First-principles data

[r²SCAN] Ca-Mg-Au compound CaMg₄Au (Pmma, no. 51), (100) surface plane, outermost layer half a layer of Mg, subsurface Mg and CaMgAu: tensile surface stress averaged over directions = 0.4 N/m
[r2SCAN+rVV10] Cu₂CdGeTe₄(001) surface (I-42m, no. 121), outermost layer half a layer of Cu, subsurface 2 Te: tensile surface stress averaged over directions = 0.1 N/m
[r²SCAN] L12 TiIr3 (Pm-3m), (110) surface, ending in half a plane of Ir over TiIr: tensile surface stress averaged over directions = 1.9 N/m
[r2SCAN+rVV10] DySb (Fm-3m), (110) surface, ending in half a plane of DySb over DySb: tensile surface stress averaged over directions = 0.6 N/m
[r²SCAN] TiCoSi (titanium cobalt silicide) (Pnma, no. 62), (001) surface plane, outermost layer Co, subsurface Si: tensile surface stress averaged over directions = 2.2 N/m
[r²SCAN] CuZrF₆ (copper(II) hexafluorozirconate) (P-1, no. 2), (100) surface plane, outermost layer half a layer of Cu, subsurface F: tensile surface stress averaged over directions = -0.1 N/m
[r²SCAN] Fe2AlB2 (Cmmm), (001) surface, ending in half a plane of Fe over AlB2: tensile surface stress averaged over directions = 0.4 N/m
[r²SCAN] Y₄Si₂O₇S₃(101) surface (I4₁/amd, no. 141), outermost layer half a layer of S, subsurface Si: tensile surface stress averaged over directions = 0.8 N/m
[r²SCAN] NiAs-type barium oxide(10-10) surface (P6₃/mmc, no. 194), outermost layer Ba, subsurface 2 O: tensile surface stress averaged over directions = 0.8 N/m
[r²SCAN] La-Co compound La₅Co₂ (C2/c, no. 15), (001) surface plane, outermost layer Co, subsurface La: tensile surface stress averaged over directions = 0.9 N/m
[r²SCAN] Y-Co compound Y₂Co (C2/m, no. 12), (20-1) surface plane, outermost layer Y, subsurface Y and Co: tensile surface stress averaged over directions = 0.6 N/m
[r2SCAN+U] AgNiF5 (C2/c), (010) surface, ending in half a plane of F over 3 F: tensile surface stress averaged over directions = 0.1 N/m